First-principles data

crystal & space group & theory & remark & result \\
\hline
InAlTi$_{6}$N$_{2}$ & P4/mmm & DFT (PBEsol) & - & volume of the unit cell 139.7 Å³; number of formula units Z 1; volume per atom 13.97 Å³ \\
SnInNi$_{6}$ & P$\bar{6}$m2 & DFT-LDA & - & volume of the unit cell 96.67 Å³; number of formula units Z 1; volume per atom 12.08 Å³ \\
MoAlLa$_{2}$O$_{6}$ & P2$_{1}$/c & DFT (r2SCAN) & - & volume of the unit cell 241.8 Å³; number of atoms in the cell 20 \\
Al$_{5}$PtNi$_{4}$ & P4/mmm & DFT (PBEsol) & - & volume of the unit cell 122.5 Å³; number of formula units Z 1 \\
HfSiO$_{4}$ & Pmc2$_{1}$ & DFT (PBE) & - & volume of the unit cell 244.1 Å³; number of atoms in the cell 12 \\
Zn3CdSn8 & Pm-3m & optB88-vdW & - & volume of the unit cell 321.1 Å³; number of atoms in the cell 12 \\
Hg3ZnSTe3 & Amm2 & hybrid DFT (HSE06) & - & volume of the unit cell (16 atoms) 500.2 Å³; volume per atom 31.26 Å³ \\
Ru$_{2}$Gd$_{5}$O$_{12}$ & C2/m & DFT (r2SCAN) & - & volume of the unit cell 516.4 Å³; number of formula units Z 2 \\
IrOs$_{2}$PaB$_{2}$ & Cmmm & DFT (PBEsol) & - & volume of the unit cell 157.6 Å³; number of atoms in the cell 12; volume per atom 13.13 Å³ \\
ordered Hf$_{1.5}$Ti$_{0.5}$Rh & P4mm & MS-B86bl & - & volume of the unit cell (6 atoms) 105.9 Å³ \\
AlNi$_{2}$Ti & Fm$\bar{3}$m & PW91 & - & volume of the unit cell 204.9 Å³; number of atoms in the cell 16 \\
trigonal EuMn2As2 & #164 & DFT (r2SCAN) & not the ground state; doubtful & volume of the unit cell 114.3 Å³; number of atoms in the cell 5 \\
FeS & P4/nmm & r2SCAN+rVV10 & - & volume of the unit cell (4 atoms) 63.08 Å³; volume per atom 15.77 Å³ \\
PtNa$_{2}$ & P6$_{3}$/mmc & optB88-vdW & - & volume of the unit cell 127.6 Å³; number of atoms in the cell 6; volume per atom 21.26 Å³ \\
PdTa & P4/nmm & PET-OMat-S (machine-learned potential) & - & volume of the unit cell (Z = 2) 66.69 Å³; volume per atom 16.67 Å³ \\
NiIr$_{2}$Ba & R$\bar{3}$m & MACE-MPA-0 (machine-learned potential) & - & volume of the unit cell (hexagonal axes, 12 atoms) 282.0 Å³; volume per atom 23.50 Å³ \\